First-principles data

With r²SCAN+rVV10, we obtain for Ti(SeO3)2 (R3) a Ti 3d orbital occupancy per atom of 2.0, a centroid of the occupied Ti 3d PDOS (E_VBM = 0) of -3.82 eV, a Se 4p orbital occupancy per atom of 2.1, a centroid of the occupied Se 4p PDOS (E_VBM = 0) of -5.18 eV, an O 2p orbital occupancy per atom of 4.8 and a centroid of the occupied O 2p PDOS (E_VBM = 0) of -3.03 eV.